DFT results

With r2SCAN meta-GGA, we obtain for IrCu5Zn6 [Cmmm] a real permittivity ε′ at 633 nm of -13 and an ε_2 at 633 nm of 11. With r2SCAN meta-GGA, we obtain for NaSrVS4 [P2_1/m] an effective electron mass in the b direction of 0.89 m_e, a conduction-band effective mass at 16° from the c axis of 1.4 m_e and an electron effective mass at 16° from the normal to the bc plane of 3.5 m_e. With r²SCAN + spin-orbit coupling, we obtain for free carriers (electrons) in NiPt2Se6 [C2/m] (remark: The undoped crystal's own electrons and holes change the coefficient by 10 μV/K or more up to 10²⁰ per cm³ at 300 K, up to 10²¹ at 600 K and up to 10²¹ at 900 K, and the second set's often at heavier doping and lower temperature too. Those values hang on the overlap, and on giving electrons and holes the same relaxation time. r2SCAN can close a real gap. HSE06 gives these bands a gap of 0.11 eV) a (PF/τ)_max (600 K, abs(S) ≥ 100 μV/K) of 39 ×10¹⁰ W/(m K² s). With r2SCAN meta-GGA, we obtain for SrCaLaSbO6 [P-1] an elastic constant C45 of -6.0 GPa, an elastic constant C46 of 6.2 GPa and an elastic constant C56 of -4.5 GPa. Calculations on C14H26CoO6 [P-1] with r²SCAN+rVV10 yield a closest H–O contact distance of 0.99 angstrom, a closest H–C contact distance of 1.08 angstrom, a closest C–O contact distance of 1.27 angstrom and a closest Co–O contact distance of 2.00 angstrom. Calculations on ScRh2In [P4/mmm] with r2SCAN meta-GGA yield a ħω_p (intraband, unscreened) of 2.53 eV, a minimum unscreened ħω_p over polarizations of 2.29 eV, a lowest plasmon frequency of 12.42 eV, an interband transition threshold of 0.41 eV, a solar absorptance α_s (opaque) of 44 % and a visible light transmittance of a 10 nm film of 22 %. Calculations on Mg5CuAg2 [Pbam] with r2SCAN meta-GGA yield a ρ × λ (worst axis) of 13.5 ×10⁻¹⁶ Ω m². Calculations on delta-Al3Ni2 (+1.5% shear strain between [0001] and [11-20]) with MACE-MPA-0 (machine-learned potential) (remark: without LO-TO splitting) yield a highest-frequency Γ mode without LO–TO splitting of 361 cm^-1. Calculations on MgGa4O7 [C2/c] with r2SCAN meta-GGA yield a highest LO frequency of the IR-active modes of 824 cm^-1. With r²SCAN + spin-orbit coupling, we obtain for C11H11NO3S [P-1] a valence-band spin splitting of 0.00 meV, a valence-band spin-splitting strength α_v of 0.00 eV Å, a SOC-induced conduction-band spin splitting of 0.00 meV and a k-linear conduction-band spin-splitting coefficient of 0.00 eV Å. Calculations on Tl2UV2S6 [C2/m] with r2SCAN meta-GGA yield a hole eff. mass (b direction) of 0.76 m_e, a hole mass 4° off [101] of 1.2 m_e and a hole mass 16° off [10−1] of 9.0 m_e. Calculations on iron on the zinc site (Fe_{Zn}) in HgZn3Se4 [Pmn2_1] (site 2a at 0 0.83 0.49) with r²SCAN+rVV10 with HSE06 band edges (remark: further charges may be stable) yield a charge-state transition level (+1/0) referenced to the VBM of 0.71 eV and a charge-state transition level (+1/0) under the CBM of 0.98 eV. Calculations on In2GeS4 [C2/m] with r2SCAN meta-GGA yield a shear modulus of 28.1 GPa, a modulus of elasticity in tension of 72.6 GPa, a Poisson ratio of 0.29, a crystal density of 4.57 g/cc, a bulk modulus of 57.1 GPa and a universal anisotropy index A^U of 0.81. Calculations on Fe6Ga2GeAsTe6 [P3m1] with r2SCAN meta-GGA (remark: the magnetic order is undecided) yield a net magnetization of 0.9 μB/atom. Calculations on VZnAl2 [I-4m2] with DFT (PBEsol) yield a density of states within about 0.4 eV of the Fermi energy of 0.590 states/eV per atom. With SG4, we obtain for Cs4CdZnSn2 [C2/m] a direction-averaged hole mass m_h (harmonic mean) of 0.591 m_e, a modulus of rigidity (Hill average) of 4.90 GPa, a polycrystalline Young's modulus (Hill) of 12.93 GPa, a Hill-averaged Poisson ratio of 0.318 and a polycrystalline longitudinal elastic wave velocity v_l of 2.011 km s⁻¹. Calculations on a dilute Si dopant in Hf3AlN [Cmcm] with r2SCAN meta-GGA (remark: it replaces Al; with a chemical potential of -1.05 eV for the replaced atom) yield an enthalpy of solution from the pure element of -1.85 eV. Calculations on YbCu2Mo3O12 [P2_1/m] with r²SCAN+U yield an interband ε_2 at 3 eV of 0.81 and an interband ε_2 at 5 eV of 5.7. With r2SCAN meta-GGA, we obtain for Sc2MnNiGa4 [Amm2] a g(E_F) of 0.31 per eV per atom. With r2SCAN meta-GGA, we obtain for Ce2AuP3 [Pnma] an absolute value of the spin moment μ_S at the Ce site (SOC included) of 0.89 μB and a net spin moment with SOC of 1.89 μB per formula unit. With r2SCAN meta-GGA, we obtain for Au3As [Pmmn] an elastic constant C11 of 254 GPa, an elastic constant C12 of 65.3 GPa, an elastic constant C13 of 47.7 GPa, an elastic constant C22 of 70.2 GPa, an elastic constant C23 of 60.0 GPa and an elastic constant C33 of 82.9 GPa. Calculations on hole-type charge carriers in alpha-Bi2Ti4O11 with HSE06 + spin-orbit coupling yield a peak τ-scaled power factor σS²/τ at 300 K of 9.5 ×10¹⁰ W/(m K² s), a peak τ-scaled power factor σS²/τ at 600 K of 16 ×10¹⁰ W/(m K² s) and a peak τ-scaled power factor σS²/τ at 900 K of 22 ×10¹⁰ W/(m K² s). Calculations on La5Ag [P4/mmm] with DFT (PBEsol) yield a frequency of the lowest Γ-point optical mode (negative values denote imaginary frequencies) of 40.89 cm^-1. Calculations on CsRbGeF4Br2 [I-4m2] with SevenNet-0 (machine-learned potential) yield a shear sound speed (polycrystalline) of 0.783 km s⁻¹ and a θ_D^el of 87.28 K. With r²SCAN + spin-orbit coupling, we obtain for TeSeO [P21/m] an intrinsic electrical conductivity in the most conductive direction divided by the relaxation time at 900 K of 0.0034 ×10¹⁸ per Ω m s, a second-highest principal conductivity over scattering time at 900 K without doping of 0.0011 ×10¹⁸ per Ω m s and a relaxation-time-normalized conductivity at 900 K (undoped, third-highest principal value) of 0.00049 ×10¹⁸ per Ω m s. Calculations on amorphous As6Ge44Te50 with r²SCAN+rVV10 (remark: a learned potential made the glass; this method failed its lab check; its conductivities tend to be low) yield a vibrational thermal conductivity at 100 K in the Allen–Feldman model of 0.154 W m⁻¹ K⁻¹, a vibrational thermal conductivity at 150 K in the Allen–Feldman model of 0.161 W m⁻¹ K⁻¹, a vibrational thermal conductivity at 200 K in the Allen–Feldman model of 0.164 W m⁻¹ K⁻¹, a vibrational thermal conductivity at 250 K in the Allen–Feldman model of 0.165 W m⁻¹ K⁻¹, a vibrational thermal conductivity at 400 K in the Allen–Feldman model of 0.167 W m⁻¹ K⁻¹ and a vibrational thermal conductivity at 500 K in the Allen–Feldman model of 0.167 W m⁻¹ K⁻¹. Calculations on MgTi3C [Pm-3m] with r²SCAN+SOC (remark: doubtful: it includes the strain energy of another functional's geometry) yield a ΔH_f of -0.4 eV atom⁻¹. Calculations on CuMgGeO4 [Imma] with r2SCAN meta-GGA yield an incompressibility of 170 GPa. Calculations on the complex formed by carbon on the oxygen site and lithium on the gallium site (C_{O}–Li_{Ga}) in beta-Ga2O3 with HSE06 hybrid DFT (remark: C_O–Li_Ga(-1) has rearranged away from the named sites) yield a charge-state transition level (+2/-1) referenced to the VBM of 3.47 eV and a charge-state transition level (+2/-1) under the CBM of 0.71 eV. Calculations on SrSc2F8 [I-42m] with r2SCAN meta-GGA yield a net magnetization of 0.0 μB/atom. Calculations on BaCaMgSbP [Cmc2_1] (at 300 K) with r²SCAN+rVV10 yield a cubic anharmonicity of the forces at classical thermal amplitudes as a percentage of the harmonic term of 18, a % of heat-carrying phonon scattering from 4ph processes of 4 and a percentage of lattice thermal conductivity from wave-like tunnelling of 4. With r²SCAN+U, we obtain for Li2MgMnBr6 [R3] an in-plane (ab) hole effective mass of 6.2 m_e and a m_h* (∥ c) of 13 m_e.